Computed values

Formula, Symmetry, Theory, Result
BiPbF7, P2_1, r2SCAN, 6p-projected electron count per Bi site in the occupied bands 0.9; Bi 6p-band center vs. VBM (occupied states) -4.13 eV; 2p-projected electron count per F site in the occupied bands 5.6; F 2p-band center vs. VBM (occupied states) -2.61 eV
C14H15BrN2O4, P2_1, r2SCAN+rVV10, 2p-projected electron count per C site in the occupied bands 2.7; C 2p-band center vs. VBM (occupied states) -4.90 eV; 1s-projected electron count per H site in the occupied bands 0.7; H 1s-band center vs. VBM (occupied states) -5.21 eV; 2p-projected electron count per O site in the occupied bands 4.5; O 2p-band center vs. VBM (occupied states) -4.27 eV
IrNiYSi2, I-4m2, r2SCAN, 4d-projected electron count per Y site in the occupied bands 2.2; centroid of the occupied Y 4d PDOS (EF = 0) -3.07 eV; 3d-projected electron count per Ni site in the occupied bands 8.8; centroid of the occupied Ni 3d PDOS (EF = 0) -2.62 eV; 5d-projected electron count per Ir site in the occupied bands 8.1; centroid of the occupied Ir 5d PDOS (EF = 0) -3.81 eV
Sn2AuPt, P-3m1, r2SCAN, 5d-projected electron count per Pt site in the occupied bands 9.1; centroid of the occupied Pt 5d PDOS (EF = 0) -3.80 eV; 5d-projected electron count per Au site in the occupied bands 9.6; centroid of the occupied Au 5d PDOS (EF = 0) -5.20 eV; 5s-projected electron count per Sn site in the occupied bands 1.6; centroid of the occupied Sn 5s PDOS (EF = 0) -7.46 eV